## Ge2 N4 Si1 (P2_1/m, #11)
PBEsol results
shortest distance between two atoms: 1.734 Å

## Al1 Ga2 Li3 O6 (C2/m, #12)
PBEsol results
shortest distance between two atoms: 1.928 Å